First-principles data

formula, symmetry, functional, remark, bulk over shear modulus, longitudinal sound speed [km/s], transverse sound speed [km/s], mean sound speed [km/s], Debye temperature [K], minimum lattice thermal conductivity [W/(m K)]
Rb3SeF7, No. 127, r2SCAN meta-GGA, -, 2.32, 3.37, 1.76, 1.97, 223, 0.55
Mg3ZrZn4, No. 123, r2SCAN meta-GGA, "metallic, and in good metals electrons carry most of the heat", 1.56, 5.11, 3.01, 3.33, 383, 0.92
NaBa2IO6, Fm-3m, r2SCAN meta-GGA, -, 1.63, 5.17, 3.01, 3.34, 407, 1.0
Ca2NiRh4B4, No. 69, r2SCAN meta-GGA, "metallic, and in good metals electrons carry most of the heat", 1.71, 6.49, 3.72, 4.13, 523, 1.4
SrIr4In2Ge4, No. 121, r2SCAN meta-GGA, -, 1.72, 4.88, 2.79, 3.10, 345, 0.81
MgP4O11, No. 14, r2SCAN meta-GGA, -, 1.63, 5.68, 3.30, 3.66, 463, 1.2
Ba2CrS3, No. 62, r²SCAN+rVV10, -, 2.16, 4.15, 2.22, 2.48, 247, 0.53
CaNi4As2, No. 136, r2SCAN meta-GGA, "metallic, and in good metals electrons carry most of the heat", 2.16, 5.63, 3.01, 3.37, 416, 1.1